Simulation summary

DFT-r2SCAN gives rhombohedral GaBAsSb [R3m] a volume of 20.5 Å3/atom.